Computed values

r²SCAN run on AlSc2Ti (space group P4/mmm, No. 123) finished: conventional cell volume = 81.04 Å³, number of formula units Z = 1
r2SCAN+rVV10 run on LaMg2Ag4 (space group I4/mmm) finished: conventional cell volume = 287.0 Å³, number of formula units Z = 2
SevenNet-l3i5 (machine-learned potential) run on C2OZr6 (space group Pnnm, No. 58) finished: conventional cell volume = 301.3 Å³, number of formula units Z = 2
SevenNet-0 (machine-learned potential) run on Mg2ZnO3 (space group P-6m2) finished: conventional cell volume = 137.9 Å³, number of atoms in the cell = 12, volume per atom = 11.49 Å³
r²SCAN run on B10Ba3Br2O17 (space group C2/c, No. 15) finished: conventional cell volume (Z = 4) = 1714 Å³
GGA-PBEsol run on CsCl-type cesium iodide (space group Pm-3m, No. 221) finished: conventional cell volume (Z = 1) = 91.98 Å³
r²SCAN run on In4NP2Sb (space group P-4m2, No. 115) finished: conventional cell volume (8 atoms) = 197.9 Å³
r²SCAN run on Al2Fe3Ga (space group P4/mmm, No. 123) (remark: doubtful: it relaxed to a cell whose proportions differ from the given one's by over 8%) finished: conventional cell volume = 75.78 Å³, number of atoms in the cell = 6
r²SCAN run on CsP2RbSr2 (space group P4mm, No. 99) finished: conventional cell volume (6 atoms) = 229.9 Å³
r2SCAN+U run on Gd15NaO48PTi15 (space group P1, No. 1) finished: conventional cell volume (80 atoms) = 941.6 Å³, volume per atom = 11.77 Å³
r²SCAN run on Sc2PN (space group P4/mmm) finished: conventional cell volume = 61.23 Å³, number of atoms in the cell = 4, volume per atom = 15.31 Å³
MACE-MPA-0 (machine-learned potential) run on orthorhombic lanthanum scandate finished: conventional cell volume = 270.7 Å³, number of atoms in the cell = 20
MACE-MPA-0 (machine-learned potential) run on UPt2Al3 (space group P6/mmm) (remark: not the ground state) finished: conventional cell volume (Z = 1) = 105.0 Å³, volume per atom = 17.49 Å³
GGA-PBE run on KLaO6Ti2 (space group Pmm2, No. 25) finished: conventional cell volume = 123.5 Å³, number of formula units Z = 1
r2SCAN+D3(BJ) run on CH2ClI (space group Pna21) finished: conventional cell volume = 792.6 Å³, number of formula units Z = 8
PBE+D3(BJ) run on As4CsF13 (space group I-4, No. 82) finished: conventional cell volume = 616.6 Å³, number of atoms in the cell = 36
PBE+D3(BJ) run on CuI6Ni2 (space group C2/m, No. 12) (remark: not the ground state) finished: conventional cell volume (18 atoms) = 501.1 Å³
r2SCAN+U+rVV10 run on delafossite CuScO2 (space group R-3m) finished: conventional cell volume (hexagonal axes, Z = 3) = 151.7 Å³, volume per atom = 12.64 Å³
LAK run on PbSnTe2 (space group P4/mmm, No. 123) finished: conventional cell volume = 145.1 Å³, number of atoms in the cell = 4, volume per atom = 36.29 Å³
r2SCAN-L run on Y2PdGe (space group Amm2) finished: conventional cell volume (8 atoms) = 182.8 Å³
HSE06+D3 run on C9H4BrN3S2 (space group P2_1/c, No. 14) finished: conventional cell volume = 1034 Å³, number of atoms in the cell = 76
GGA-PBEsol run on CdPb3S3Te (space group Pmmm, No. 47) finished: conventional cell volume = 211.3 Å³, number of atoms in the cell = 8, volume per atom = 26.42 Å³
GGA-PBEsol run on Ge4WSnO8 (space group P2/m) finished: conventional cell volume = 190.1 Å³, number of atoms in the cell = 14
r²SCAN run on Na4CaU3N8 (space group R-3m) finished: conventional cell volume (hexagonal axes, 48 atoms) = 701.8 Å³